[r2SCAN] amorphous Si4O5N2, Ni on Si's site, mean over sites (remark: the same calculation in HSE06 failed its lab check in oxides; a learned potential made the glass): (-/0) charge transition level above the VBM = 0.72 eV, (2-/-) charge transition level above the VBM = 2.48 eV
[HSE06 + spin-orbit coupling] sulvanite Cu₃NbTe₄ [P4̄3m, no. 215], p-type conduction: 600 K Seebeck coefficient when doped to 1e+18 carriers per cubic centimeter = 546 uV/K, 600 K Seebeck coefficient when doped to 1e+19 carriers per cubic centimeter = 350 uV/K, 600 K Seebeck coefficient when doped to 1e+20 carriers per cubic centimeter = 172 uV/K, 600 K Seebeck coefficient when doped to 1e+21 carriers per cubic centimeter = 67 uV/K
[r2SCAN] Hf₄Zn₂In₅ [P2/m, no. 10]: Hf 5d PDOS per atom integrated over occupied states = 3.3, Hf 5d-band center vs. EF (occupied states) = -1.98 eV, Zn 3d PDOS per atom integrated over occupied states = 9.9, Zn 3d-band center vs. EF (occupied states) = -7.52 eV, In 5s PDOS per atom integrated over occupied states = 1.0, In 5s-band center vs. EF (occupied states) = -6.21 eV
[N12] ordered Cd₀.₅Zn₀.₅S [P4/mmm, no. 123]: bulk modulus B0 = 84 GPa
[r²SCAN+rVV10] Y₅Sb₄S [I4/m, no. 87]: D(EF) with spin-orbit interaction = 0.21 per eV per atom
[r2SCAN] VFe₂Pt [P4/mmm, no. 123]: plasma frequency ωp = 4.39 eV, root mean square (RMS) electron velocity on the Fermi surface = 3.94 ×10⁵ m/s, ρ0λ product = 11.3 ×10⁻¹⁶ Ω m², smallest principal plasma frequency = 4.08 eV, maximum plasma energy ħω_p = 4.54 eV, product of bulk resistivity and mean free path (ρ0λ) along the optimal axis = 10.2 ×10⁻¹⁶ Ω m²
[r²SCAN+rVV10] orthorhombic Si₂N₂O(110) on ferroelectric orthorhombic ZrO₂(100): W_sep = 2.68 J m-2, closest atomic contact across the interface = 1.66 Å, interface dipole barrier = 0.663 eV
[r2SCAN] Tl2Se5 [I4/m]: ρ = 6.511 g/cc, ⟨dNN⟩ = 2.678 Å, cell parameter a = 7.514 Å, c lattice constant = 7.261 Å, mean bond length between the Tl site and its 4 nearest neighbours = 2.708 Å
[r2SCAN] V₂C [Pnma, no. 62]: elastic shear modulus = 133 GPa, Young modulus = 339 GPa, Poisson's ratio = 0.27, ρ = 5.85 g/cc, bulk modulus = 245 GPa, universal anisotropy = 0.49; vs experiment: V2C (phase not stated): density = 5.75 g/cm³ (specific gravity)
[r²SCAN+U] CsInNpBr₆ [P312, no. 149]: electric field gradient (EFG) Vzz at cesium nuclei = 0.088 ×10²¹ V/m², (Vxx − Vyy)/Vzz at the Cs site = 0.00, unsigned quadrupole coupling constant (QCC) of Cs = 0.0073 MHz, highest Cs NQR frequency = 0.0016 MHz, electric field gradient (EFG) Vzz at indium nuclei = 1.59 ×10²¹ V/m², (Vxx − Vyy)/Vzz at the In site = 0.00
[r2SCAN] Sc₂Mn₃Al(201̄) surface [C2, no. 5]: E_surf = 1.6 J m-2
[r2SCAN] Sr₂YTcO₆ [P2₁/c, no. 14]: technetium site moment = 1.11 μ_B
[r²SCAN+rVV10] K₂AuAs [Cmcm, no. 63]: mean atomic volume = 29 Å³ per atom
[r²SCANh] Ca16La7BeSb8O48 [P1]: ρ = 5.09 g/cc, signed distance to the hull of all other phases (positive above) = 86 meV atom⁻¹
[r²SCAN and r²SCAN+rVV10] ordered In₀.₂Al₀.₈Sb [Imm2, no. 44]: refractive index na (E ∥ a) = 3.286, refractive index for light polarized along the b axis = 3.296, refractive index for light polarized along the c axis = 3.288
[r2SCAN] AgCu₂GeF₈ [P1̄, no. 2]: bulk modulus B0 = 41 GPa
[r²SCAN+rVV10] Ca₃Cu₆Sn₅ [Immm, no. 71]: bulk modulus B0 = 75 GPa
[r2SCAN] Ca₄HoO(BO₃)₃ [Cm, no. 8] (remark: signs depend on the cell's orientation): piezoelectric modulus d31 = 2.4 pC/N, piezoelectric modulus d32 = 3.4 pC/N, piezoelectric modulus d33 = -3.6 pC/N, piezoelectric modulus d35 = -2.6 pC/N
[r²SCAN + spin-orbit coupling] CsRb₂PdF₅ [P4/mbm, no. 127], CB electrons (remark: The electrons are so heavy that they may hop rather than move in bands, which the calculation assumes): 600 K Seebeck coefficient when doped to 1e+18 carriers per cubic centimeter = -801 uV/K, 600 K Seebeck coefficient when doped to 1e+19 carriers per cubic centimeter = -602 uV/K, 600 K Seebeck coefficient when doped to 1e+20 carriers per cubic centimeter = -403 uV/K, 600 K Seebeck coefficient when doped to 1e+21 carriers per cubic centimeter = -197 uV/K
[r2SCAN] Ba₂Au₃Si [Pmm2, no. 25]: CIE 1976 lightness = 75, CIE 1976 a* coordinate = 4, CIE b* = 8, C*ab = 9
[r²SCAN+U] SrCr₃(BO₃)₄ [R32, no. 155]: magnetization = 0.47 T, P(EF) = 100 %
[r²SCAN+U] Cu2NiSiO5 [C2/m]: bulk modulus B0 = 132 GPa
[r2SCAN] NaPt₃B [P6/mmm, no. 191]: (Vxx − Vyy)/Vzz at the B site = 0.00
[r²SCAN+rVV10 with HSE06 band edges] C₁₁H₁₆Cl₃N₅Pd [P1̄, no. 2], O at the Cl position, 2i Wyckoff site with reduced coordinates (0.05, 0.89, 0.79): zero-phonon line for hole capture in charge state -1 = 2.26 eV, reorganization energy for hole capture by the q = -1 defect = 0.29 eV, average phonon energy for hole capture in charge state -1 = 107 meV, emission peak energy for radiative hole capture in charge state -1 = 1.97 eV, spectral width of the emission at T = 300 K (h⁺ capture, initial q = -1) = 0.42 eV